BeTiC (No. 194); r2SCAN; r2SCAN resistivity of a square wire of width 8 nm at room temperature: 31.4 uOhm cm